Q: What does PET-OMat-S (machine-learned potential) give for rhombohedral Zr₅In₂N₃ in R3̄m?
A: The volume is 16.5 Å³/atom.

Task: estimate the LDA (VWN) result for orthorhombic PtTi in Pnma.
Answer: calculated band gap 0.00 eV

Q: What does r²SCAN give for the 189Os Mössbauer effect in trigonal BaOsTeO₆ in P312?
A: The isomer shift against a source of ¹⁸⁹Ir (Os) is 0.67 mm/s.

Q: What does r²SCAN give for YHfRh in Pnma?
A: The colour CIELAB (L*) is 73, the colour CIELAB (a*) is 5, the colour CIELAB (b*) is 1 and the colour CIELAB (C*) is 6.

Task: estimate the r²SCAN result for Mg2Cr3VS8 in R-3m (at 600 K).
Answer: lattice thermal conductivity 3.3 W/(m K), isotopically pure lattice thermal conductivity 3.3 W/(m K), lattice thermal conductivity in 100 nm grains 2.2 W/(m K), lattice thermal diffusivity 1.6 mm²/s, isochoric heat capacity 2.11 MJ/(m³ K) and heat capacity weighted anharmonic linewidth percent of frequency 2.8

Task: estimate the r²SCAN result for tetragonal CoNi₂AgN in P4/mmm.
Answer: electrons per atom (filled shells, N 2p) 4.3 and band centre from the Fermi level (filled shells, N 2p) -6.50 eV

Q: What does r²SCAN give for Y7Rh2S2 in Imm2?
A: The mean Bader basin volume (Y) is 19.2 Å³, the mean Bader basin volume (Rh) is 36.7 Å³ and the mean Bader basin volume (S) is 28.7 Å³.

Task: estimate the TASK result for monoclinic PbS₃ in P2₁/m (at 1.5 GPa).
Answer: calculated smallest direct gap 0.448 eV

Q: What does r²SCAN+U give for Ba2CrNbO6 in P63/mmc (at 600 K)?
A: The frequency below which heat is carried in 100 nm grains (50%) is 68 cm-1 and the frequency below which heat is carried in 100 nm grains (90%) is 306 cm-1.

Q: What does r²SCAN give for W2Mo5Cr in P2/m?
A: The mean Bader charge (W) is -0.19 e, the mean Bader charge (Mo) is 0.00 e and the mean Bader charge (Cr) is 0.36 e.

Task: estimate the r²SCAN+rVV10 result for Cs2TlSn2Br7 in I4/mmm.
Answer: energy above hull 60 meV/atom, cohesive energy 3.00 eV/atom, density 4.43 g/cm³ and formation energy with spin-orbit coupling -1.206 eV/atom

Task: estimate the TPSS result for cubic RhRu in Pm3̄m.
Answer: density of states within about 0.2 eV of the Fermi level 1.718 states/eV per atom, mean Fermi velocity 3.449 10⁵ m/s, spin polarisation near the Fermi level -27.47 % and largest spin moment on one atom 0.565 μB

Q: What does r²SCAN+rVV10 give for monoclinic NaCl·2H₂O in P2₁/c?
A: The energy of formation is -1.33 eV/atom.

Task: estimate the r²SCAN result for tetragonal La₂PdAu₃Ge₄ in P4̄m2.
Answer: nearest neighbours (Au–Ge) 2.53 Å, nearest neighbours (Pd–Ge) 2.59 Å and nearest neighbours (La–Ge) 3.37 Å

Q: What does r²SCAN+D3(BJ) give for Ta2ZnBr6 in C2/m?
A: The mean distance from the Zn site to its 6 nearest neighbours is 2.592 Å.

Task: estimate the r²SCAN result for tetragonal Y₂CoIrB₂N₂ in P4̄m2.
Answer: reflectance (450 nm) 34 %, reflectance (550 nm) 36 %, reflectance (633 nm) 41 % and reflectance (650 nm) 41 %

Task: estimate the r²SCAN result for Y2Ir2Zn15 in R-3m.
Answer: permittivity at 633 nm (ε1) -10 and permittivity at 633 nm (ε2) 18

Task: estimate the HSE06 result for monoclinic C₁₄H₉BrOS in P2₁.
Answer: calculated band gap 4.08 eV

Task: estimate the r²SCAN+U result for monoclinic Cs₂Np₂O₇ in C2/m.
Answer: electrons per atom (filled shells, Cs 5p) 5.9, band centre from the valence band top (filled shells, Cs 5p) -6.90 eV, electrons per atom (filled shells, Np 6d) 1.7, band centre from the valence band top (filled shells, Np 6d) -3.27 eV, electrons per atom (filled shells, Np 5f) 3.6 and band centre from the valence band top (filled shells, Np 5f) -1.54 eV

Task: estimate the r²SCAN result for hexagonal Zr₃Cu₄Sn₂ in P6̄2m.
Answer: plasma frequency 1.63 eV, rms Fermi velocity 1.99 ×10⁵ m/s, resistivity times mean free path 42.5 ×10⁻¹⁶ Ω m², lowest plasma frequency 1.44 eV, highest plasma frequency 1.95 eV and resistivity times mean free path along best axis 30.4 ×10⁻¹⁶ Ω m²

Q: What does r²SCAN+rVV10 give for tetragonal MgZn₃Te₄ in I4̄2m (T = 300 K)?
A: The median free path (heat carriers) is 400 nm, the median speed (heat carriers) is 2.0 km/s and the median lifetime (heat carriers) is 210 ps.

Task: estimate the r²SCAN result for orthorhombic Sc₈RhSn₂ in Immm.
Answer: states at Fermi level with spin-orbit coupling 0.70 per eV per atom

Q: What does an optimally tuned hybrid with spin-orbit coupling give for Ag7CuB24O40 in P1?
A: The calculated band gap is 4.64 eV.

Task: estimate the r²SCAN+rVV10 result for rhombohedral NaPbIn₂I₆ in R3.
Answer: calculated band gap with spin-orbit coupling 0.00 eV